Calculated properties

[r²SCAN+rVV10] amorphous B0.59Si0.41O1.71 (remark: a learned potential made the glass): harmonic specific heat at 500 K = 1.10 J/(g K), harmonic specific heat at 600 K = 1.18 J/(g K)
[r2SCAN meta-GGA] SrTiF6 (R-3m): me* = 11.00 mₑ
[EAM (force field)] Heusler TaNi2Al, +1% equibiaxial strain in (001): min. optical phonon freq. at Γ (imag. as negative) = 178.9 cm⁻¹
[HSE06 hybrid DFT] Hf3N4 (C2/m), H at an interstitial site: donor level (0/1+) above Ev = 1.89 eV, donor level (0/1+) below Ec = 0.00 eV
[r²SCAN+U] CrVO4-type FePO4, (111) face, half a plane of Fe termination above O: perpendicular relaxation of the outermost iron atoms away from the slab's central plane = -0.85 Å
[r²SCAN+rVV10] amorphous Ti63Al20La17 oxide (remark: a learned potential made the glass; this method failed its lab check; its conductivities tend to be low): thermal conductivity at room temperature from Allen-Feldman theory = 1.05 W/mK, Dth at room temperature = 0.418 mm²/s
[AM05] Tl3SeF (P21/m) (remark: doubtful: it includes the strain energy of another functional's geometry): formation energy = -0.87 eV atom⁻¹
[r2SCAN meta-GGA] SrMnRuP2 (I-4m2): 4d-projected local density of states at the Fermi level per eV per strontium atom = 0.22, 3d-projected local density of states at the Fermi level per eV per manganese atom = 0.59, 4d-projected local density of states at the Fermi level per eV per ruthenium atom = 0.76, 3p-projected local density of states at the Fermi level per eV per phosphorus atom = 0.26
[DFT (PBEsol)] Ba3NiO4 (R-3c), +0.5% biaxial strain in the (0001) plane: a = 7.777 Å, lattice parameter c = 16.42 Å, ρ_calc = 6.195 g/cm3, mean nearest-neighbor separation = 2.263 Å, minimum first-shell coordination distance d_min of O = 1.815 Å, longest O–neighbour distance in the first coordination sphere = 2.711 Å
[r2SCAN meta-GGA] Rb2CdSiO4 (C2221): E above hull = 0.0 meV atom⁻¹, atomization energy per atom = 4.52 eV atom⁻¹, ρ_calc = 4.75 g/cm3
[r²SCAN+rVV10] ordered Hg0.5Cd0.5Se (Pmn21), at T = 300 K: 3rd-order/2nd-order force ratio in percent for thermal displacements with classical statistics = 27, four-phonon share of heat-carrying phonon scattering in per cent = 44, off-diagonal contribution to lattice thermal conductivity in percent = 17
[r²SCAN+rVV10] LiNbBr6 (R-3): energy separation between the two highest valence bands = 0.03 eV
[r2SCAN meta-GGA] Ca3ZnON2 (P4/mmm), at T = 300 K: median mean free path of heat-carrying phonons = 32 nm, median group velocity of heat-carrying phonons = 3.5 km s⁻¹, τ_median of heat-conducting phonons = 8.2 ps
[optB88-vdW] YbB6 (Pm-3m): magnetic moment = 0.00 μB per atom
[r2SCAN meta-GGA] Mn2CrSbO6 (R3): ρ_calc = 5.59 g/cm3, energy relative to competing phases = 48 meV atom⁻¹, atomization energy per atom = 4.90 eV atom⁻¹
[r²SCAN+rVV10] C3H8ClNO2 (P21/c): DOS effective mass md* of the conduction band = 6.6 mₑ, electron effective density of states (Nc) at room temperature = 4.2e+20 cm^-3, energy difference between the first and second conduction bands = 0.00 eV, mh = 4.1 mₑ, hole DOS effective mass = 5.3 mₑ, effective density of states in the valence band at room temperature = 3.1e+20 cm^-3